Calculations on Cu3FeO6 (No. 65) with r2SCAN+U yield an energy above the ground-state hull of 154 meV per atom and a crystal density of 5.76 g cm⁻³.
Calculations on Hg3CdBr8 (R-3m) with r2SCAN+rVV10 yield an energy above the ground-state hull of 16 meV per atom, a cohesive energy of 1.94 eV atom⁻¹, a crystal density of 6.39 g cm⁻³ and a formation enthalpy with spin-orbit coupling of -0.645 eV atom⁻¹.
Calculations on Np2PON (P3m1) with r2SCAN yield an energy above the ground-state hull of 0.0 meV per atom, a cohesive energy of 6.12 eV atom⁻¹, a crystal density of 10.53 g cm⁻³ and a formation enthalpy with spin-orbit coupling of -2.181 eV atom⁻¹.
Calculations on Fr2LiCeBr6 (Fm-3m) with r2SCAN+U yield an energy above the ground-state hull of 0.0 meV per atom and a crystal density of 4.90 g cm⁻³.
Calculations on BaSr3S4 (Cmmm) with r2SCAN+rVV10 yield an energy above the ground-state hull of 16 meV per atom, a cohesive energy of 5.01 eV atom⁻¹ and a crystal density of 3.84 g cm⁻³.
Calculations on C9H4N3OSTl (P21/c) with r2SCAN+rVV10 yield an energy above the ground-state hull of 364 meV per atom, a cohesive energy of 5.25 eV atom⁻¹, a crystal density of 2.84 g cm⁻³ and a formation enthalpy with spin-orbit coupling of 0.095 eV atom⁻¹.
With r2SCAN+rVV10, we obtain for Ta2W2O11 (No. 166) an energy above the ground-state hull of 58 meV per atom, a cohesive energy of 6.97 eV atom⁻¹, a crystal density of 6.55 g cm⁻³ and a formation enthalpy with spin-orbit coupling of -2.638 eV atom⁻¹.
Calculations on TlHfSe2F (P21/m) with r2SCAN+rVV10 yield an energy above the ground-state hull of 46 meV per atom, a cohesive energy of 4.90 eV atom⁻¹, a crystal density of 7.62 g cm⁻³ and a formation enthalpy with spin-orbit coupling of -1.796 eV atom⁻¹.